| Compound | Symmetry | Case | Method | Calculated band gap [eV] |
|---|---|---|---|---|
| tetragonal Pd4Sc3Ca | P4/mmm | - | DFT (r2SCAN) | 0.0 |
| trigonal Cr6N | P-31m | - | DFT-LDA | 0.0 |
| Hf2SnGeO8 | Cmm2 | - | hybrid DFT (HSE06) | 4.3 |
| triclinic Tl3SiTe3 | P-1 | - | r2SCAN+rVV10 | 1.2 |
| KScBi2O6 | R3 | R3 order with 50% unlike pairs | hybrid DFT (HSE06) | 2.3 |
| monoclinic Ti3Se4Te2 | C2/m | - | HSE06+D3(BJ) | 0.0 |
| hexagonal Sr3Na3AsSb2 | P-62m | at 4.5 GPa | WC | 1.0 |
| hexagonal BiCu2Ba2As | P-6m2 | at 1 GPa | MGGAC | 0.0 |